HfZrTi2V2Ru2 (P-4m2)
functional: PBEsol
remark: not the ground state
enthalpy of formation: -0.24 eV per atom

Cs3BaHg2Cl9 (P-3m1, No. 164)
functional: r2SCAN+rVV10
enthalpy of formation: -1.87 eV per atom

YPtSn2 (P4/nmm)
functional: r²SCAN
enthalpy of formation: -0.80 eV per atom

Bi4As2Se3 (P-3m1)
functional: LDA
remark: doubtful: it includes the strain energy of another functional's geometry
enthalpy of formation: -0.18 eV per atom

Hf5Zr2N2 (C2/m, No. 12)
functional: r²SCAN
enthalpy of formation: -0.84 eV per atom

Cu3SeS2 (Cmcm)
functional: r²SCAN
enthalpy of formation: -0.20 eV per atom

Cs2MgZn3F12 (R-3m, No. 166)
functional: r²SCAN
enthalpy of formation: -2.67 eV per atom

Mg2InTaO6 (R3, No. 146)
functional: r²SCAN
enthalpy of formation: -2.77 eV per atom

KMgAsI6 (P312)
functional: r2SCAN+rVV10
enthalpy of formation: -0.83 eV per atom

NaCl-type strontium selenide
functional: HSE06
enthalpy of formation: -2.26 eV per atom
expt.: formation enthalpy = -385.8 kJ/mol, or -1.999 eV/atom (298 K)

NbGa (Cmcm)
functional: r²SCAN
enthalpy of formation: -0.41 eV per atom

AlIn2Te2S2 (Cm, No. 8)
functional: PET-OMAD-S (machine-learned potential)
enthalpy of formation: -0.47 eV per atom

TiTaB (Cmcm, No. 63)
functional: r²SCAN
enthalpy of formation: -0.54 eV per atom

L12 Fe3Pt (Pm-3m, No. 221)
functional: HSE06
enthalpy of formation: -0.28 eV per atom

ordered LaGa0.5Al0.5 (R3m, No. 160)
functional: HSE06+D3(BJ)
enthalpy of formation: -0.45 eV per atom

Sr4AgGa (P4/mmm, No. 123)
functional: r²SCAN
enthalpy of formation: -0.23 eV per atom

RbPrB12O (Imm2, No. 44), non-spin-polarized
functional: r²SCAN
enthalpy of formation: -0.53 eV per atom

ordered In0.25Al0.75N (R3m, No. 160)
functional: LDA
remark: doubtful: it includes the strain energy of another functional's geometry
enthalpy of formation: -1.24 eV per atom

ScHf2InN (P4/mmm, No. 123)
functional: r²SCAN
enthalpy of formation: -0.96 eV per atom

W2Cr (Cmcm)
functional: r²SCAN
enthalpy of formation: 0.14 eV per atom

NaMoSi2O6 (C2/c, No. 15)
functional: r2SCAN+U
enthalpy of formation: -2.62 eV per atom

BaAg2Te2 (P-3m1, No. 164)
functional: r2SCAN+rVV10
enthalpy of formation: -0.88 eV per atom

PuBr2 (P-3m1)
functional: r2SCAN+rVV10
enthalpy of formation: -1.78 eV per atom

Ca5Pd6Ag (Immm, No. 71)
functional: r²SCAN
enthalpy of formation: -0.57 eV per atom

KNaHOCl (Pm, No. 6)
functional: LDA
remark: doubtful: it includes the strain energy of another functional's geometry
enthalpy of formation: -1.73 eV per atom

Al3NP2 (C222, No. 21)
functional: PET-OMAD-S+D3(BJ) (machine-learned potential)
enthalpy of formation: -0.68 eV per atom

Sr3Pd2Sn2 (Pbcm, No. 57)
functional: r²SCAN
enthalpy of formation: -0.81 eV per atom

CoNi2Ga (P4/mmm, No. 123)
functional: LDA
enthalpy of formation: -0.24 eV per atom

Hf(SeO3)2 (P21/c)
functional: r²SCAN
enthalpy of formation: -1.81 eV per atom

Sc4SiS3 (I4/mmm, No. 139)
functional: r²SCAN
enthalpy of formation: -1.82 eV per atom

Sr2Pd6As3 (P-62m, No. 189)
functional: r²SCAN
enthalpy of formation: -0.76 eV per atom

Sr2CoOsO6 (I4/m, No. 87)
functional: r²SCAN
enthalpy of formation: -2.08 eV per atom